[HSE06+D3(BJ)] vanadium(III) oxychloride (C2/m): unit cell volume = 187.5 Å³, number of atoms in the cell = 12
[r2SCAN] magnesium orthosilicate (P4_122): unit cell volume (Z = 4) = 267.4 Å³